Within HSE, CaMn(SO4)2 (C2/m) is found to have a theoretical minimum vertical gap between the valence and conduction bands of 6.21 eV.

Pnma SrSnO3(001) on P42/mnm SnO2(100) was studied in r²SCAN+rVV10, where its ideal work of separation (W_sep) equals 2.32 J/m^2, its shortest interatomic distance across the interface equals 2.00 Å and its potential step due to the interface dipole equals -1.69 eV.

Sn3As (Pmm2, #25) was studied in r²SCAN+rVV10, where its ε″ (interband, 3 eV) equals 12 and its ε″ (interband, 5 eV) equals 6.1.

Within DFT-LDA, LaYIn2Sc4Te4 (I4mm) (remark: doubtful: the cell and its end members may not have kept one structure) is found to have a ΔE_mix vs. P4mm YInSc2Te2 and P4mm LaInSc2Te2 of 4.084 meV/atom.